According to PBEsol, NbSi4TaV2 (space group #47) has a conventional cell volume of 112.7 Å³ and a number of formula units Z of 1.
At the PBEsol level, BrCs2I3Sn (space group #71) shows a unit-cell volume of 671.2 Å³ and a number of formula units Z of 2.